DFT results

| Crystal | Symmetry | System | Functional | μe (best axis, full e–ph matrix elements) [cm² V⁻¹ s⁻¹] | Weighted electron mobility μ(m*_DOS/me)^(3/2) [cm² V⁻¹ s⁻¹] | Electron transport lifetime τtr [fs] | Magnitude of the Seebeck coefficient at an electron concentration of 10¹⁸ cm⁻³ in that model [μV/K] | Acoustic phonon contribution to electron resistivity (to the nearest 5%) [%] | Electron density-of-states effective mass (HSE06) [m₀] |
|---|---|---|---|---|---|---|---|---|---|
| Cd3AsI3 | Pm, no. 6 | carriers: electrons | PBEsol, with HSE06's band energies | 310 | 20 | 29 | 270 | 0.00 | 0.18 |